Computed values

We ran PBE on Mn2RhIr (space group P4/mmm, No. 123) and found that its ΔEf is -0.28 eV atom⁻¹.